Task: estimate the DFT-PBE result for Sr2TiSnO6 [P4/mmm].
Answer: unit cell volume 132.0 Å³, number of formula units Z 1 and volume per atom 13.20 Å³

Q: What does r²SCAN+D4 give for Cu2GaAlO4 [P-6m2]?
A: The volume of the conventional unit cell (16 atoms) is 164.7 Å³.

Task: estimate the HSE12 result for rhombohedral ordered Ba0.5Sr0.5I2 [R-3m, rhombohedral].
Answer: cell volume (hexagonal axes) 816.0 Å³ and number of atoms in the cell 18

Task: estimate the rVV10 result for PbS2 [R-3m].
Answer: volume of the conventional unit cell (hexagonal axes, 27 atoms) 658.5 Å³

Task: estimate the r²SCAN+rVV10 result for tetragonal Sr2Ag4InBi3 [P-4m2, tetragonal].
Answer: conventional cell volume 268.8 Å³, number of formula units Z 1 and volume per atom 26.88 Å³

Task: estimate the SevenNet-0+D3(BJ) (machine-learned potential) result for Sn2Zn2SeTe3 [P3m1].
Answer: unit cell volume 265.8 Å³ and number of formula units Z 1

Task: estimate the DFT-r2SCAN result for CeRu3B2 [P6/mmm].
Answer: cell volume V (Z = 1) 78.84 Å³

Task: estimate the DFT-r2SCAN result for Li4Sr3Ge2N6 [C2/m].
Answer: volume of the unit cell (Z = 2) 387.0 Å³

Task: estimate the DFT-PBE result for A-type Pr2O3.
Answer: volume of the unit cell 81.30 Å³ and number of formula units Z 1

Task: estimate the DFT-PBEsol result for hexagonal SiAs2O7 [P63/m, hexagonal].
Answer: unit-cell volume 260.1 Å³, number of atoms in the cell 20 and volume per atom 13.00 Å³

Task: estimate the DFT-r2SCAN result for Rb3VO4 [P-43m].
Answer: unit cell volume (8 atoms) 181.2 Å³

Task: estimate the DFT-r2SCAN result for BaZr(AsO4)2 [P-3].
Answer: volume of the conventional unit cell 188.2 Å³ and number of atoms in the cell 12

Task: estimate the DFT-r2SCAN result for orthorhombic PbAg2SnS4 [I222, orthorhombic].
Answer: unit-cell volume (Z = 2) 383.3 Å³ and volume per atom 23.95 Å³

Task: estimate the rev-vdW-DF2 result for trigonal HfVSe2Te2 [P-3m1, trigonal].
Answer: cell volume V 145.9 Å³, number of formula units Z 1 and volume per atom 24.31 Å³

Task: estimate the MS2 result for tetragonal Ta2Ir [I4/mmm, tetragonal].
Answer: cell volume V 98.76 Å³, number of formula units Z 2 and volume per atom 16.46 Å³

Q: What does PET-OMat-S (machine-learned potential) give for Zr5Cu2In [I4/mmm]?
A: The conventional cell volume (Z = 2) is 317.2 Å³ and the volume per atom is 19.83 Å³.